Simulation summary

1. LiBa2AgAs2 [P-6m2, hexagonal]: LDA cell volume (Z = 1) 154.7 Å³
2. CsPrGeI6 [P312, trigonal]: r2SCAN+rVV10 cell volume V (Z = 1) 437.4 Å³
3. Ba3Si2B6O16 [P-1, triclinic]: r2SCAN unit-cell volume (Z = 1) 310.2 Å³
4. MoO3 [P63, hexagonal]: HSE06 cell volume (Z = 2) 98.29 Å³
5. Zn3Ga2Ge3N8 [P-4, tetragonal]: r2SCAN volume of the unit cell (16 atoms) 181.1 Å³, volume per atom 11.32 Å³
6. MgAcGeBr [R-3m, rhombohedral]: MACE-MPA-0+D3(BJ) (machine-learned potential) volume of the conventional unit cell (hexagonal axes, 24 atoms) 703.7 Å³, volume per atom 29.32 Å³
7. Li2VHO2 [P-3m1, trigonal]: r2SCAN volume of the unit cell 51.84 Å³, number of formula units Z 1, volume per atom 8.640 Å³
8. V2Mn12P7 [P-6, hexagonal]: PBE volume of the unit cell 249.3 Å³, number of formula units Z 1, volume per atom 11.87 Å³
9. damiaoite (PtIn2): PBEsol volume of the unit cell 258.9 Å³, number of atoms in the cell 12
10. PtCuAl4 [I422, tetragonal]: PBEsol unit cell volume (Z = 2) 182.9 Å³, volume per atom 15.24 Å³
11. WSiO4 [Pnc2]: PET-MAD-S 1.6 (machine-learned potential) cell volume 110.8 Å³, number of atoms in the cell 12
12. BiInO3 [Pnma, orthorhombic]: HSE06 unit cell volume 273.3 Å³, number of atoms in the cell 20, volume per atom 13.67 Å³
13. Tl12NFBr8 [P4/m, tetragonal]: PBE cell volume 753.4 Å³, number of atoms in the cell 22
14. CdZn3S3Se [P3m1, trigonal]: r2SCAN conventional cell volume 174.0 Å³, number of formula units Z 1
15. Be2SeTe [I-42d, tetragonal]: HSE06 cell volume V 312.9 Å³, number of formula units Z 4
16. Nb9Co4Ge [I4/mcm, tetragonal]: PBE cell volume V (56 atoms) 883.1 Å³
17. Zr2Ir2In [P4/mbm]: r2SCAN unit-cell volume 189.6 Å³, number of formula units Z 2
18. SnGe8C [R3m]: r2SCAN unit cell volume (hexagonal axes, 30 atoms) 654.8 Å³
19. Rh3PO7 [R3m]: SevenNet-0 (machine-learned potential) unit-cell volume (hexagonal axes, Z = 3) 408.1 Å³
20. CoNi2Cu2 [I4/mmm, tetragonal]: PBE volume of the conventional unit cell 113.3 Å³, number of atoms in the cell 10
21. LaIrPd [Imma, orthorhombic]: PET-MAD-S 1.6 (machine-learned potential) unit cell volume 233.5 Å³, number of formula units Z 4
22. Nb3VO4 [Pm-3n, cubic]: r2SCAN volume of the unit cell 576.0 Å³, number of atoms in the cell 48
23. LaYNb2O8 [C2, monoclinic]: PET-OMAD-S (machine-learned potential) volume of the unit cell 311.2 Å³, number of formula units Z 2
24. Pb2Cd2S3Se [R-3m, rhombohedral]: PBEsol unit cell volume (hexagonal axes) 556.3 Å³, number of atoms in the cell 24, volume per atom 23.18 Å³
25. GaHfF7 [Fddd, orthorhombic]: r2SCAN+rVV10 conventional cell volume 1748 Å³, number of atoms in the cell 144
26. KBa2PtO6 [P4/mmm, tetragonal]: PBEsol conventional cell volume 150.6 Å³, number of formula units Z 1
27. VCrGaN [P63mc]: r2SCAN cell volume V 93.68 Å³, number of formula units Z 2
28. cyanospinel K2Zn(CN)4: revPBE cell volume 2180 Å³, number of formula units Z 8
29. Na4SnS4 [P-421c]: SevenNet-l3i5+D3(BJ) (machine-learned potential) cell volume 411.4 Å³, number of atoms in the cell 18
30. VTaO4 [Cmmm, orthorhombic]: PBE unit cell volume 136.0 Å³, number of formula units Z 2
31. CaTi4Ir5 [P4/mmm, tetragonal]: r2SCAN volume of the unit cell (Z = 1) 157.9 Å³
32. Bi2GeTe4 [R3m, rhombohedral]: r2SCAN+D4 cell volume (hexagonal axes) 693.0 Å³, number of formula units Z 3, volume per atom 33.00 Å³